wollastonite (CaSiO3) in P-1, La on Ca's site, site 2i at 0.26 0.43 0.7 by r²SCAN with HSE06 band edges (remark: further charges may be stable) → no. of unpaired electrons for defect charge +1 0.00, no. of unpaired electrons for defect charge 0 1